| formula | symmetry | theory | number of electrons outside the atoms per formula unit |
|---|---|---|---|
| Ru4Y5Ca | P4/mmm | r2SCAN | 0.54 |
| Au2Ca3 | P4/mbm | r2SCAN | 0.10 |
| CoMg2Sc6 | Amm2 | r2SCAN | 0.51 |
| Y6Al2C | Fm-3m | r2SCAN | 0.65 |
| AlZn2Y5 | I4/mcm | r2SCAN | 0.11 |